When rhombohedral TaInF6 (space group R-3) is calculated with DFT (LDA) (remark: doubtful), the harmonic mean of the directional hole effective masses is 1.173 m₀.
When YSc2Ga2N5 (space group R3m) is calculated with DFT (r2SCAN), the harmonic mean of the directional hole effective masses is 0.554 m₀.
We ran GLLB-SC on trigonal CdPbS2 (space group P3m1) (under 2 GPa pressure) (remark: doubtful) and found that its harmonic mean of the directional hole effective masses is 0.723 m₀.
When monoclinic InTlMgCl4 (space group Cm) is calculated with r²SCAN+SOC (remark: doubtful), the harmonic mean of the directional hole effective masses is 2.413 m₀.
We ran AM05 on Sr2AgCuS2F2 (space group P-4m2) and found that its harmonic mean of the directional hole effective masses is 0.883 m₀.
We ran vdW-DF-cx on trigonal ordered In0.5Al0.5N (space group P3m1) (+1% strain applied along the [0001] axis) and found that its harmonic mean of the directional hole effective masses is 0.403 m₀.
When cubic SnCa6O8 (space group Fm-3m) is calculated with DFT (PBEsol), the harmonic mean of the directional hole effective masses is 1.038 m₀, the arithmetic mean of the Voigt and Reuss shear moduli is 68.24 GPa, the polycrystalline Young's modulus (Hill) is 168.6 GPa, the stiffness matrix element C11 is 201.1 GPa and the stiffness matrix element C12 is 58.64 GPa.
We ran DFT (r2SCAN) on tetragonal ordered ZnS0.5Se0.25Te0.25 (space group I-4) and found that its harmonic mean of the directional hole effective masses is 0.386 m₀.
When CaBeP2Te3Se3 (space group P1) is calculated with rev-vdW-DF2 (remark: doubtful), the harmonic mean of the directional hole effective masses is 0.538 m₀.
We ran rVV10 on CS2 (space group P42/mnm) (at 1.5 GPa) (remark: doubtful) and found that its harmonic mean of the directional hole effective masses is 0.778 m₀.
We ran GLLB-SC on tetragonal SnZrSe2S2 (space group P-4) and found that its harmonic mean of the directional hole effective masses is 1.580 m₀.
We ran MS-B86bl on tetragonal SnZrSi2O8 (space group I-4) (ε_biax = -1.5% in the (001) plane) (remark: doubtful) and found that its harmonic mean of the directional hole effective masses is 1.685 m₀.
When RaMnTeO6 (space group P312) (at 6 GPa) is calculated with SCAN, the harmonic mean of the directional hole effective masses is 2.364 m₀ and the maximum local spin moment is 2.695 Bohr magnetons.
We ran r²SCAN+rVV10 on Mg3Sn4GeO8 (space group Pm) (remark: doubtful) and found that its harmonic mean of the directional hole effective masses is 1.435 m₀.
We ran DFT (PBEsol) on monoclinic ordered Cs2Zn0.5Cd0.5SbH (space group Pm) (-1% strain applied along the [001] axis) (remark: doubtful) and found that its harmonic mean of the directional hole effective masses is 0.395 m₀.
When SrLaScO4 (space group I4mm) is calculated with WC (remark: doubtful), the harmonic mean of the directional hole effective masses is 0.940 m₀.
When Bi2Te3 (space group P-3m1) is calculated with mBEEF, the harmonic mean of the directional hole effective masses is 0.454 m₀. Measurements on Bi2Te3 (R-3m) find a hole mass of 0.2 m_e (300 K).
We ran DFT (LDA) on monoclinic HfS3 (hafnium trisulfide) (space group P2_1/m) (+1.5% strain applied along the [100] axis) (remark: doubtful) and found that its harmonic mean of the directional hole effective masses is 0.762 m₀.
When orthorhombic BeCs2Si (space group Cmcm) is calculated with DFT (PBEsol), the harmonic mean of the directional hole effective masses is 0.423 m₀.
We ran DFT (PBEsol) on NaGaSnO4 (space group I-4) and found that its harmonic mean of the directional hole effective masses is 1.176 m₀, its arithmetic mean of the Voigt and Reuss shear moduli is 18.04 GPa, its polycrystalline Young's modulus (Hill) is 47.00 GPa, its stiffness matrix element C11 is 78.50 GPa and its stiffness matrix element C12 is 31.98 GPa.
We ran DFT (LDA) on trigonal BSeF (space group P3m1) (remark: doubtful) and found that its harmonic mean of the directional hole effective masses is 0.335 m₀.
When trigonal ordered In0.25Al0.75P0.75Sb0.25 (space group P3m1) is calculated with DFT (LDA), the harmonic mean of the directional hole effective masses is 0.275 m₀.
We ran EV93 on orthorhombic Mg2CdS2Se (space group Cmc2_1) and found that its harmonic mean of the directional hole effective masses is 0.792 m₀.
When trigonal HgMg5S4Se2 (space group P3m1) (-4.5% equibiaxial strain in (11-20), other strain components zero) is calculated with MGGAC, the harmonic mean of the directional hole effective masses is 0.625 m₀ and the median of the energy distribution of optical transitions is 7.910 eV.